compound	symmetry	functional	ρλ product along the least favorable axis [×10⁻¹⁶ Ω m²]
BiSb2Se4	Cmcm	r2SCAN+rVV10	32.0